Within r2SCAN, orthorhombic RaRhAl4 in Pmma is found to have a total spin moment of 0.00 μB per formula unit.
L12-ordered Mn3Ir was studied in BEEF-vdW, where its net magnetic moment equals 1.77 μB/formula unit.